According to r2SCAN, Nb2V2Si3 (C2/m) has a cell volume (Z = 2) of 202.9 Å³ and a volume per atom of 14.49 Å³.
According to SevenNet-l3i5+D3(BJ) (machine-learned potential), Ga4Al3SbAs6 (R3m) has a unit cell volume (hexagonal axes) of 1000 Å³, a number of formula units Z of 3 and a volume per atom of 23.81 Å³.